DFT results

formula; space group; case; theory; remark; result
InGa4As5; P21; -; r2SCAN+rVV10; -; "modulus of elasticity in shear 42 GPa; elastic modulus (E) 106 GPa"
Pt2K4Rb5C4I5; C2/m, monoclinic; -; r2SCAN+rVV10; -; calculated bandgap energy 1.23 eV
zinc-blende SiGe; -; pair made of an interstitial oxygen atom and an interstitial fluorine atom, modeled as an ordered alloy; r2SCAN meta-GGA; F_i can rearrange into a lower defect; complex binding energy (F_i⁻¹ + O_i⁰ -> (F_i–O_i)⁻¹, isolated defects minus complex) 0.61 eV
Ta2Se; P4/nmm; -; r2SCAN+rVV10; -; "area-normalized exfoliation energy 33.8 meV Å⁻²; exfoliation energy per unit area without the van der Waals term 8.4 meV Å⁻²"
WUC2; Pnma, orthorhombic; -; r2SCAN meta-GGA; -; "largest sphere-integrated spin magnetic moment 1.01 Bohr magnetons; energy by which the best altermagnetic configuration is favored over the best non-altermagnetic one -6.0 meV per magnetic atom"
AlInP2; I-42d, tetragonal; -; SCAN; -; E_f -0.55 eV per atom
Er2Si2O7; C2/m, monoclinic; -; r2SCAN meta-GGA; -; "elastic constant C44 86.1 GPa; elastic constant C55 92.1 GPa; elastic constant C66 58.4 GPa; elastic constant C15 -22.5 GPa; elastic constant C25 43.1 GPa; elastic constant C35 15.3 GPa"
C4H6MnN6O3; P21/c, monoclinic; -; r2SCAN+rVV10; -; "in-plane conduction-band effective mass 3.2 m₀; n-type DOS effective mass 5.8 m₀; effective density of states at the conduction band edge at 300 K 3.5e+20 cm^-3; energy separation to the next conduction band of the same spin 0.08 eV; hole DOS mass m_dh 21 m₀; effective DOS N_v (T = 300 K) 2.5e+21 cm^-3"